Computed values

With r²SCAN, we obtain for the (001) face of ScHf3S6 (C2/m) (terminated by half a layer of Hf over 3 S) a tensile surface stress averaged over directions of -0.6 N/m.
Calculations on the (001) face of Pt8In2As (P4/mmm) (terminated by half a layer of As over 2 Pt) with r²SCAN yield a tensile surface stress averaged over directions of 1.5 N/m.
With r²SCAN, we obtain for the (001) surface of RuAl2 (Fddd) (ending in RuAl2 over RuAl2) a tensile surface stress averaged over directions of 4.1 N/m.
Calculations on the (10-110) face of Ba2Pt (R-3m) (terminated by Ba over Pt) with r2SCAN+rVV10 yield a tensile surface stress averaged over directions of 0.2 N/m.
With r2SCAN+rVV10, we obtain for the (101) face of PtPS4 (P-1) (terminated by S over S and 2 S) a tensile surface stress averaged over directions of 0.0 N/m.
With r²SCAN, we obtain for the (001) face of MnCoP (Pnma) (terminated by Mn over P) a tensile surface stress averaged over directions of 1.4 N/m.
Calculations on the (110) surface of Zn2NiO4 (Imma) (ending in half a plane of Zn over ZnNiO4) with r²SCAN yield a tensile surface stress averaged over directions of 1.9 N/m.
With r²SCAN, we obtain for the (001) face of SrSnSiS4 (P2_1/m) (terminated by Sn over S) a tensile surface stress averaged over directions of -0.4 N/m.
Calculations on the (102) surface of RbNdTa2O7 (P4/mmm) (ending in half a plane of O over O and O) with r²SCAN (remark: 4f levels left out) yield a tensile surface stress averaged over directions of 1.7 N/m.
With r²SCAN, we obtain for the (10-14) face of Sr6Ga5N (R-3c) (terminated by Sr over Sr and 2 Ga) a tensile surface stress averaged over directions of 0.7 N/m.
With r²SCAN, we obtain for the (0001) face of Nb10Si7 (P-31m) (terminated by half a layer of Nb over 3 Nb) a tensile surface stress averaged over directions of 1.4 N/m.
With r²SCAN, we obtain for the (11-20) face of Ti2W5 (R-3m) (terminated by Ti2W5 over Ti2W5) a tensile surface stress averaged over directions of 3.6 N/m.
With r²SCAN, we obtain for the (101) face of scheelite-type SrMoO4 (I4_1/a) (terminated by Sr over O) a tensile surface stress averaged over directions of -0.1 N/m.
Calculations on the (100) face of ordered ZnTe0.2Se0.8 (I-4m2) (terminated by Zn5TeSe4 over Zn5TeSe4) with r²SCAN yield a tensile surface stress averaged over directions of 0.3 N/m.
Calculations on the (10-1) face of Sc6GeTe3Se2 (C2/m) (terminated by Sc over 2 Sc) with r²SCAN yield a tensile surface stress averaged over directions of 1.7 N/m.
With r²SCAN, we obtain for the (010) face of MgMo3S4 (P-1) (terminated by S over S and Mg) a tensile surface stress averaged over directions of 0.3 N/m.
Calculations on the (10-12) face of Zr2Fe3Ge (P6_3/mmc) (terminated by Zr over 2 Fe, Zr and Fe) with r²SCAN yield a tensile surface stress averaged over directions of 1.2 N/m.
Calculations on the (10-10) face of Mg5Pd2 (P6_3/mmc) (terminated by half a layer of Mg over Mg) with r²SCAN yield a tensile surface stress averaged over directions of 1.6 N/m.
With r²SCAN, we obtain for the (112) face of SmRh2B2C (I4/mmm) (terminated by B over SmRh2C) a tensile surface stress averaged over directions of 1.4 N/m.
With r2SCAN+rVV10, we obtain for the (114) face of ordered MgTe0.25Se0.5S0.25 (P-4m2) (terminated by Mg2Se over TeS) a tensile surface stress averaged over directions of 0.1 N/m.
Calculations on the (001) face of Nb2Ir2InSb (I-42d) (terminated by half a layer of Ir over Nb2InSb) with r²SCAN yield a tensile surface stress averaged over directions of 1.5 N/m.
With r²SCAN, we obtain for the (112) face of BaPr2ZnO5 (I4/mcm) (terminated by half a layer of Zn2O2 over O) (remark: 4f levels left out) a tensile surface stress averaged over directions of 0.6 N/m.
Calculations on the (10-3) face of CuAl (P2_1/m) (terminated by CuAl over CuAl) with r²SCAN yield a tensile surface stress averaged over directions of 3.0 N/m.
Calculations on the (010) face of Na2ZnS2 (Ibam) (terminated by Na over S) with r²SCAN yield a tensile surface stress averaged over directions of 0.6 N/m.